DFT results

triclinic Al8Ga3LuP12 [P1, No. 1] / B3LYP / net moment per formula unit: 0.00 μB
rhombohedral thallium trichloride (TlCl3) [R-3c, No. 167] / r2SCAN+rVV10 / total spin moment: 0.00 μB/formula unit
tetragonal SnBe8Zn23Te32 [P-42m, No. 111] / HSEsol / magnetic moment per formula unit: 0.00 μB
orthorhombic Bi3Ba6O [Cmc21, No. 36] / PBEsol / magnetic moment: 0.00 μB per formula unit
tetragonal Zr3O4 [P-4m2, No. 115] / r2SCAN / total spin moment: 0.00 μB per formula unit
monoclinic InSc23Ba24O60 [Pm, No. 6] / r2SCAN / total spin moment: 0.00 μB/formula unit
hexagonal Sc6FeCu5O13 [P-6m2, No. 187] / r2SCAN+U (remark: the magnetic order is undecided) / magnetic moment per formula unit: 1.67 μB
tetragonal SnTiO3 [I4/m, No. 87] / r2SCAN+U / total magnetic moment per formula unit: 0.00 μB
Li3Bi-type sodium nitride / r2SCAN / total magnetic moment: 0.00 μB/formula unit
triclinic Bi15Ni27S16 [P1, No. 1] / r2SCAN / total spin moment: 0.00 μB per formula unit
monazite europium(III) phosphate / revPBE+D3 / magnetic moment: 6.0 μB per formula unit
rhombohedral thallous bromide (TlBr) [R-3, No. 148] / PBE / M_tot per f.u.: 0.00 μ_B
orthorhombic trizinc bis(orthophosphate) (Zn3(PO4)2) [Fdd2, No. 43] / r2SCAN / magnetic moment: 0.00 μB/formula unit
tetragonal BiZrSc [I4/mmm, No. 139] / PBEsol / net moment per formula unit: 0.00 μB
rhombohedral RhAlCu2O4 [R-3m, No. 166] / r2SCAN / net moment per formula unit: 0.00 μB
orthorhombic MnBaN2 [Cmce, No. 64] / r2SCAN / magnetic moment: 0.00 μB/formula unit
zircon-type scandium vanadate [I41/amd, No. 141] / r2SCANh / total spin moment per formula unit: 0.00 μB
BeB2O4 [I-42d] / PBE / M_tot per f.u.: 0.00 μ_B
zinc-blende magnesium selenide / HSE06 / M_tot per f.u.: 0.00 μ_B
Tc2Os3C [P-6m2] / r2SCAN / total spin moment per formula unit: 0.00 μB
Heusler Ga2RhLi / r2SCAN+rVV10 / M_tot per f.u.: 0.00 μ_B
rhombohedral MoFeMn2O6 [R3, No. 146] / r2SCAN-L (remark: doubtful: the run may have ended in a false, metastable or unconverged electronic or spin state) / magnetic moment per formula unit: 10.00 μB
monoclinic AlAg3Co2 [P2/m, No. 10] / PBEsol (remark: another spin order may be lower) / magnetic moment: 1.91 μB/formula unit
rhombohedral HfLiS2 [R3m, No. 160] / r2SCAN / net moment: 0.00 μB/formula unit